Simulation summary

At the HSE06 level, a (11-20) slab of Ga2TaTi3C2 [#156] (6.1 Å thick layer) (remark: doubtful: it includes the strain energy of another functional's geometry) shows a surface energy γ of 2.69 J/m².
According to HSE12s, the (110) surface of Sc4Ni2GaGe4 [C2/m] (3.8 Å film) (remark: doubtful: it includes the strain energy of another functional's geometry) has a surface energy γ of 1.75 J/m².
According to PBEsol, a (0 1 0) slab of Sn5V10Nb8SbH2 [#47] has a surface energy γ of 1.99 J/m².
According to PBEsol, the (11-20) surface of MnPbTeO6 [P312] (5.1 Å film) (remark: not the ground state) has a surface energy γ of 1.00 J/m².
At the r2SCAN+SOC level, a (1 1 0) slab of InAuPdY [#216] (9.6 Å thick layer) (remark: doubtful: it includes the strain energy of another functional's geometry) shows a surface energy γ of 1.06 J/m².
At the r2SCAN+rVV10 level, a (10-10) slab of Al5Ca [#191] shows a surface energy γ of 1.04 J/m².
At the r2SCAN level, a (11-20) slab of Au2Nb [#191] (4.6 Å thick layer) shows a surface energy γ of 1.44 J/m².
At the LDA level, a (1 0 0) slab of stishovite (silica) [#136] (4.2 Å thick layer) (remark: doubtful: it includes the strain energy of another functional's geometry) shows a surface energy γ of 1.62 J/m². As measured, SiO2 (phase not stated) has a mean surface energy of 0.307 J/m² (silica).
At the r2SCAN level, the (211) surface of Pb2ZrTiO6 [P4mm] shows a surface energy γ of 0.96 J/m².
According to r2SCAN+rVV10, the (100) surface of Cd3ZnSe4 [P-43m] has a surface energy γ of 0.61 J/m².
At the r2SCAN+rVV10 level, a (10-12) slab of Bi2SrO6 [#162] shows a surface energy γ of 1.19 J/m².
According to r2SCAN, a (01-12) slab of CuGePS [#160] has a surface energy γ of 0.71 J/m².
At the r2SCAN level, a (1 1 0) slab of Ru4VSc3 [#123] (4.4 Å thick layer) shows a surface energy γ of 2.10 J/m².
At the r2SCAN level, a (1 0 2) slab of Re5MoTi4 [#123] shows a surface energy γ of 3.31 J/m².
According to PBEsol, a (1 1 0) slab of Al2Ca4N [#141] (8.5 Å thick layer) has a surface energy γ of 0.97 J/m².
At the r2SCAN level, a (3 1 0) slab of Ti5Se4 [#87] (terminated by Se over Ti, Se and Ti) shows a surface energy γ of 0.66 J/m².
According to r2SCAN+rVV10, a (1 0 2) slab of Rb3Se2H [#14] has a surface energy γ of 0.30 J/m².
At the r2SCAN level, a (2 0 -1) slab of ZrPbTl2S4 [#15] shows a surface energy γ of 0.28 J/m².
According to r2SCAN+rVV10, the (001) surface of Ca5P3 [Pnma] has a surface energy γ of 0.84 J/m².
According to r2SCAN+rVV10, a (1 0 2) slab of BeSiSb2 [#122] has a surface energy γ of 0.98 J/m².
At the PBEsol level, a (0001) slab of Sn3Te4 [#166] shows a surface energy γ of 0.11 J/m².
According to r2SCAN, a (20-21) slab of Ir3CeB2 [#191] has a surface energy γ of 1.87 J/m².
According to r2SCAN, a (1 0 1) slab of Pt3DySi2 [#74] has a surface energy γ of 0.96 J/m².
At the r2SCAN+rVV10 level, a (0001) slab of ScCoLuSbI2 [#160] (NSP calculation) shows a surface energy γ of 0.12 J/m².
At the r2SCAN level, a (2 1 1) slab of Cu3Au-type Pt3Ti shows a surface energy γ of 2.24 J/m².
According to r2SCAN, a (1 0 1) slab of Ti8Sc6ZnMgN16 [#25] has a surface energy γ of 1.34 J/m².
At the r2SCAN+rVV10 level, a (3 0 1) slab of PBr5 (phosphorus pentabromide) [#129] (remark: perhaps lowered by a distortion) shows a surface energy γ of 0.16 J/m².
At the r2SCAN+rVV10 level, a (10-11) slab of Cs2S (cesium sulfide) [#194] shows a surface energy γ of 0.07 J/m².
At the r2SCAN level, a (0 1 2) slab of MnP-type nickel monosilicide (NSP calculation) shows a surface energy γ of 1.81 J/m².
According to r2SCAN, a (1 0 2) slab of chalcopyrite silver aluminum selenide (terminated by Se over Ag2Al2Se2) has a surface energy γ of 0.47 J/m².
According to r2SCAN, a (1 0 0) slab of Cr2W [#139] has a surface energy γ of 3.11 J/m².
According to PBEsol, a (1 0 0) slab of MgLa3N [#221] has a surface energy γ of 0.78 J/m².